compound; symmetry; method; result
CaLaZn4; Imm2; r2SCAN; "energy above hull 0.0 meV/atom; cohesive energy 2.34 eV/atom; states at Fermi level 0.76 per eV per atom; unenhanced Sommerfeld coefficient 10.68 mJ/(mol K²); density 5.65 g/cm³"
CaYAgSe3; P21/m, No. 11; r2SCAN+rVV10; "vibrational entropy (50 K) 31.2 J/(mol K); vibrational entropy (100 K) 90.6 J/(mol K); vibrational entropy (200 K) 178.2 J/(mol K); vibrational entropy (298 K) 234.6 J/(mol K); vibrational entropy (600 K) 337.2 J/(mol K); vibrational entropy (1000 K) 413.4 J/(mol K)"